Calculated properties

1. SrSbSe2F (P4/nmm): HSE06 with spin-orbit coupling inversion energy by HSE06 (negative if inverted) 4.18 eV, band gap by HSE06 with spin-orbit coupling 0.02 eV, topological band gap by HSE06 0.00 eV